hübnerite (manganese(II) tungstate) / B3LYP / energy of formation -2.34 eV per atom [expt.: formation enthalpy -1306 kJ/mol (298 K)]
Ta(110) on LiTaO3(10−10) (lithium niobate structure) / r2SCAN+rVV10 (remark: this method failed a lab check: a work of adhesion's change between two substrates) / work of separation 2.23 J/m² / work of adhesion (at most twice the metal's surface energy) 2.23 J/m² / contact angle 103 degrees
CrB-type tantalum monoboride / r²SCAN (remark: metallic, and in good metals electrons carry most of the heat) / electronic thermal conductivity by Wiedemann Franz at 300 K 81 W/(m K) / bulk over shear modulus 1.32 / longitudinal sound speed 6.53 km/s / transverse sound speed 4.01 km/s / mean sound speed 4.43 km/s / Debye temperature 589 K / minimum lattice thermal conductivity 1.6 W/(m K)
Ca4Ti3O10 (I4/mmm) / r²SCAN / gap slope with pressure 9.2 meV/GPa / calculated gap slope with log volume -1.59 eV / calculated least direct gap slope with log volume -0.94 eV / hydrostatic bulk modulus 174 GPa